Ba3SrSi8O8N8 [P1], electrons
functional: r2SCAN + SOC
(S²σ/τ)_max at room temperature: 4.2 ×10¹⁰ W/(m K² s)
(S²σ/τ)_max at T = 600 K: 7.9 ×10¹⁰ W/(m K² s)
(S²σ/τ)_max at T = 900 K: 11 ×10¹⁰ W/(m K² s)